Computed values

molybdenum sulfoselenide [P-3m1], Va_Se center by r2SCAN+rVV10 with HSE06 band edges -> ZPL for capture of a valence-band hole (initial charge state -1) 0.81 eV, reorganisation energy λ for hole capture by a centre of charge -1 0.08 eV, peak emission energy Eem for hole capture at charge -1 (if radiative) 0.73 eV, emission FWHM at 300 K for hole capture in charge state -1 0.15 eV
C14H9MnO7 [P-1] by r2SCAN+rVV10 -> m* of holes at 2° from the c-axis 26 m₀
Pd6PtGe [Cmmm] by r2SCAN -> N_4d(EF) of Pd in states/(eV·Pd atom) 0.75, N_5d(EF) of Pt in states/(eV·Pt atom) 1.58, N_4s(EF) of Ge in states/(eV·Ge atom) 0.14, N_4p(EF) of Ge in states/(eV·Ge atom) 0.22
CaO4Sr [C2/m] by r2SCAN -> Fröhlich α (electrons) 4.05, polaron binding energy for electrons 211 meV, average ħω_LO 48 meV
CrInSe3 [P21/m] by r2SCAN+rVV10 -> average volume per atom 23 Å³ per atom
L21 GaNi2Ta by r2SCAN -> centroid of the Ni-projected phonon DOS 141 cm-1, centroid of the Ta-projected phonon DOS 130 cm-1, centroid of the Ga-projected phonon DOS 175 cm-1
O9V4 [C2/m] by r2SCAN+U shifted to the HSE06 gap -> calculated E_onset − Eg 0.28 eV, lowest photon energy with direct absorption coefficient α_dir ≥ 10 μm⁻¹ 3.10 eV, α at 589 nm (direct transitions only) 0.00 per μm, theoretical maximum power conversion efficiency of a 0.5 μm thick solar cell from direct absorption 9.2 %
ferrous tungstate [Pbcn] by r2SCAN+U -> electron effective mass for density of states calculations 10 m₀, effective density of states in the conduction band at 300 K 8.4e+20 cm⁻³, CB1–CB2 separation within the CBM spin channel 0.00 eV, hole eff. mass 45 m₀, DOS effective mass m*_DOS (holes) 24 m₀, NV (300 K) 2.9e+21 cm⁻³
Cl7O5Os3Rb2 [C2/c], Va_Cl[0] center, site 8f at 0.15 0.44 0.32, Cl-rich by r2SCAN -> ΔEf without atomic relaxation 2.21 eV, variation of the total magnetic moment 1 Bohr magnetons
Ca2O6SbSr [P1] by HSE06 -> calculated minimum direct band gap 1.98 eV, calculated energy gap including spin-orbit interaction 1.97 eV
Ir2La2Te [P63/mmc], 193Ir nuclear gamma resonance (NGR) spectrum by r2SCAN+rVV10 -> Ir IS vs. Ir metal 2.25 mm/s
Al2O5Sr2 [Ima2] by r2SCAN -> optical permittivity ε_opt 3.29, ε0 − ε∞ 11.3, n 1.81, birefringence magnitude 0.022, electronic zero-frequency reflectivity R(0) 0.084, electronic part of the polarisability (αel) 11.6 Å³ per formula unit
Y5Pd2In4 [Pbam] by r2SCAN -> ΔEf -0.8 eV/atom
Ag2BPt2 [P4/mbm] by r2SCAN -> real part of the dielectric function at 633 nm 10, ε″(633 nm) 12
CrMo7S14 [R3] by a learned potential, on slabs that it relaxed and DFT didn't -> average surface energy of the equilibrium crystal shape from slabs relaxed with a machine-learned potential rather than DFT 0.72 J m⁻², Wulff area fraction of the main facet family from slabs relaxed with a machine-learning potential but not with DFT 54 %, equilibrium morphology flatness from MLFF-optimised slabs without DFT re-optimisation 3.36, elongation of the Wulff construction from slabs optimized with a machine learning interatomic potential but not with DFT 1, sphericity Ψ of the Wulff construction from slabs optimized with a machine-learned interatomic potential and not with DFT 0.75
AgBaSTe2Y [Cmcm], at 300 K by r2SCAN+rVV10 -> cubic anharmonic force as a percentage of the harmonic force at classical thermal displacements 21, percentage contribution of four-phonon processes to the scattering of heat-carrying phonons 8, coherences' conductivity κC as a percentage of total lattice thermal conductivity 6